Computed values

formula; symmetry; theory; result
Hf6NiAl2; P-62m; r²SCAN; "volume of the unit cell 175.2 Å³; number of formula units Z 1; volume per atom 19.47 Å³"
ZnCdH4F8; F222; r²SCAN; "volume of the unit cell 524.8 Å³; number of formula units Z 4"
LaAl4C3N; C2/m; r²SCAN; volume of the unit cell (36 atoms) 449.6 Å³
K2Li2AsBr; R3m; r²SCAN; volume of the unit cell (hexagonal axes, 18 atoms) 604.9 Å³